Ba3SrSn12 (Pmm2) by r²SCAN => states at the Fermi level per eV per atom of its element (Ba 5d) 0.29, states at the Fermi level per eV per atom of its element (Sr 4d) 0.26, states at the Fermi level per eV per atom of its element (Sn 5s) 0.054, states at the Fermi level per eV per atom of its element (Sn 5p) 0.34
Sr5(O2)(PO4)3 (P63/m) by r²SCAN => states at the Fermi level per eV per atom of its element (Sr 4d) 0.013, states at the Fermi level per eV per atom of its element (P 3p) 0.00, states at the Fermi level per eV per atom of its element (O 2p) 0.095
La6As3TeS2 (C2/m) by r²SCAN+rVV10 => states at the Fermi level per eV per atom of its element (La 5d) 0.58, states at the Fermi level per eV per atom of its element (La 4f) 0.10, states at the Fermi level per eV per atom of its element (As 4s) 0.001, states at the Fermi level per eV per atom of its element (As 4p) 0.071, states at the Fermi level per eV per atom of its element (Te 5s) 0.002, states at the Fermi level per eV per atom of its element (Te 5p) 0.070
Zr5Pb3O (P6_3/mcm) by r²SCAN => states at the Fermi level per eV per atom of its element (Zr 4d) 0.96, states at the Fermi level per eV per atom of its element (Pb 6s) 0.009, states at the Fermi level per eV per atom of its element (Pb 6p) 0.10, states at the Fermi level per eV per atom of its element (O 2p) 0.11
ScRu2RhGa4 (R-3m) by r²SCAN => states at the Fermi level per eV per atom of its element (Sc 3d) 0.27, states at the Fermi level per eV per atom of its element (Ru 4d) 0.45, states at the Fermi level per eV per atom of its element (Rh 4d) 0.27, states at the Fermi level per eV per atom of its element (Ga 4s) 0.044, states at the Fermi level per eV per atom of its element (Ga 4p) 0.11
BaRu3O9 (P2_1/m) by r²SCAN => states at the Fermi level per eV per atom of its element (Ba 5d) 0.032, states at the Fermi level per eV per atom of its element (Ru 4d) 0.59, states at the Fermi level per eV per atom of its element (O 2p) 0.30
HfPdAg (I4mm) by r²SCAN => states at the Fermi level per eV per atom of its element (Hf 5d) 0.57, states at the Fermi level per eV per atom of its element (Pd 4d) 0.11, states at the Fermi level per eV per atom of its element (Ag 4d) 0.027
Sc6Co5Zn (Immm) by r²SCAN => states at the Fermi level per eV per atom of its element (Sc 3d) 0.44, states at the Fermi level per eV per atom of its element (Co 3d) 0.19, states at the Fermi level per eV per atom of its element (Zn 3d) 0.018
MgPd5Au6 (Cmmm) by r²SCAN => states at the Fermi level per eV per atom of its element (Pd 4d) 0.41, states at the Fermi level per eV per atom of its element (Au 5d) 0.11
La4MgSn12 (Im-3m) by r²SCAN => states at the Fermi level per eV per atom of its element (La 5d) 0.38, states at the Fermi level per eV per atom of its element (La 4f) 0.18, states at the Fermi level per eV per atom of its element (Sn 5s) 0.068, states at the Fermi level per eV per atom of its element (Sn 5p) 0.35
SrMg4In4 (P42/nmc) by r²SCAN => states at the Fermi level per eV per atom of its element (Sr 4d) 0.33, states at the Fermi level per eV per atom of its element (In 5s) 0.077, states at the Fermi level per eV per atom of its element (In 5p) 0.48
Zr2Mo3Co (P6_3/mmc) by r²SCAN => states at the Fermi level per eV per atom of its element (Zr 4d) 0.75, states at the Fermi level per eV per atom of its element (Mo 4d) 0.67, states at the Fermi level per eV per atom of its element (Co 3d) 0.88
MgPt5Bi (P4/mmm) by r²SCAN => states at the Fermi level per eV per atom of its element (Pt 5d) 0.46, states at the Fermi level per eV per atom of its element (Bi 6s) 0.024, states at the Fermi level per eV per atom of its element (Bi 6p) 0.26
Y2Co3Al9 (C2/c) by r²SCAN => states at the Fermi level per eV per atom of its element (Y 4d) 0.61, states at the Fermi level per eV per atom of its element (Co 3d) 0.71, states at the Fermi level per eV per atom of its element (Al 3p) 0.21
Mg2IrIn (P4/mmm) by r²SCAN => states at the Fermi level per eV per atom of its element (Ir 5d) 0.37, states at the Fermi level per eV per atom of its element (In 5s) 0.085, states at the Fermi level per eV per atom of its element (In 5p) 0.43
NaCePu2S4 (P2/m) by r²SCAN => states at the Fermi level per eV per atom of its element (Ce 5d) 0.23, states at the Fermi level per eV per atom of its element (Ce 4f) 0.24, states at the Fermi level per eV per atom of its element (Pu 6d) 0.18, states at the Fermi level per eV per atom of its element (Pu 5f) 1.30, states at the Fermi level per eV per atom of its element (S 3p) 0.030
Ag8ZnAl2 (C2/m) by r²SCAN => states at the Fermi level per eV per atom of its element (Ag 4d) 0.042, states at the Fermi level per eV per atom of its element (Zn 3d) 0.004, states at the Fermi level per eV per atom of its element (Al 3p) 0.44
Y2IrInC (P4/mmm) by r²SCAN => states at the Fermi level per eV per atom of its element (Y 4d) 0.41, states at the Fermi level per eV per atom of its element (Ir 5d) 0.52, states at the Fermi level per eV per atom of its element (In 5s) 0.088, states at the Fermi level per eV per atom of its element (In 5p) 0.43, states at the Fermi level per eV per atom of its element (C 2p) 0.23
La4Pd12As (Im-3m) by r²SCAN => states at the Fermi level per eV per atom of its element (La 5d) 0.21, states at the Fermi level per eV per atom of its element (La 4f) 0.026, states at the Fermi level per eV per atom of its element (Pd 4d) 0.098, states at the Fermi level per eV per atom of its element (As 4s) 0.008, states at the Fermi level per eV per atom of its element (As 4p) 0.39
ScNb2Mn3 (P4/mmm) by r²SCAN => states at the Fermi level per eV per atom of its element (Sc 3d) 0.83, states at the Fermi level per eV per atom of its element (Nb 4d) 0.62, states at the Fermi level per eV per atom of its element (Mn 3d) 0.49
Ba2Mg3Zn6 (Cmmm) by r²SCAN => states at the Fermi level per eV per atom of its element (Ba 5d) 1.16, states at the Fermi level per eV per atom of its element (Zn 3d) 0.006
Ca2Mg3Zn4 (Cmce) by r²SCAN => states at the Fermi level per eV per atom of its element (Ca 3d) 0.61, states at the Fermi level per eV per atom of its element (Zn 3d) 0.005
Ti2WGa (P4/mmm) by r²SCAN => states at the Fermi level per eV per atom of its element (Ti 3d) 0.60, states at the Fermi level per eV per atom of its element (W 5d) 0.48, states at the Fermi level per eV per atom of its element (Ga 4s) 0.010, states at the Fermi level per eV per atom of its element (Ga 4p) 0.25
Y8CuAg2 (C2/m) by r²SCAN => states at the Fermi level per eV per atom of its element (Y 4d) 0.97, states at the Fermi level per eV per atom of its element (Cu 3d) 0.21, states at the Fermi level per eV per atom of its element (Ag 4d) 0.057